DFT results

formula, symmetry, case, method, SCPH lowest static phonon frequency of the superlattice at 600 K with an interatomic potential corrected to the r2SCAN level [cm^-1], lowest static phonon frequency among unit-cell-doubling modes at 600 K from SCPH using an r²SCAN-corrected interatomic potential [cm^-1], static frequency of the lowest Γ-point optical phonon at 600 K from SCPH with an r2SCAN-corrected potential [cm^-1], lattice anharmonicity σ at 600 K calculated by SCPH with an r2SCAN+rVV10-corrected machine-learning force field, SCPH volume V at T = 600 K with an interatomic potential corrected to the r2SCAN level [A^3/atom]
Pb4HgTe5, R-3m, temperature: 600, "self-consistent phonons (a learned potential corrected by r2SCAN+rVV10, on DFT's structure as the potential relaxed it when warm)", -20, -20, 14, 0.54, 34.01